{"formula": "Ba1 Bi2 S6 U1", "sg": "R-3, #148", "xc": "r2SCAN+rVV10 shifted to the HSE06 gap", "computed absorption onset energy minus bandgap [eV]": 0.18, "direct absorption onset at α = 10 μm⁻¹ [eV]": 3.74, "optical absorption coefficient for vertical transitions at a wavelength of 589 nm [per μm]": 0.00, "ideal solar cell efficiency η (thickness L = 0.5 μm, direct absorption) [%]": 8.9}
{"formula": "Cs2TiSe3", "sg": "C2/m", "xc": "r2SCAN+rVV10 shifted to the HSE06 gap", "computed absorption onset energy minus bandgap [eV]": 0.41, "direct absorption onset at α = 10 μm⁻¹ [eV]": 3.13, "optical absorption coefficient for vertical transitions at a wavelength of 589 nm [per μm]": 0.064, "ideal solar cell efficiency η (thickness L = 0.5 μm, direct absorption) [%]": 13.7}
{"formula": "Cl6 V1 Zr1", "sg": "P-31c, #163", "xc": "r2SCAN+U+rVV10 shifted to the HSE06 gap", "computed absorption onset energy minus bandgap [eV]": 0.09, "direct absorption onset at α = 10 μm⁻¹ [eV]": 2.83, "optical absorption coefficient for vertical transitions at a wavelength of 589 nm [per μm]": 0.00, "ideal solar cell efficiency η (thickness L = 0.5 μm, direct absorption) [%]": 4.9}
{"formula": "Br3 Rb1 Ti1", "sg": "P-1, #2", "xc": "r2SCAN+U+rVV10 shifted to the HSE06 gap", "computed absorption onset energy minus bandgap [eV]": 1.02, "direct absorption onset at α = 10 μm⁻¹ [eV]": 4.25, "optical absorption coefficient for vertical transitions at a wavelength of 589 nm [per μm]": 0.00, "ideal solar cell efficiency η (thickness L = 0.5 μm, direct absorption) [%]": 2.2}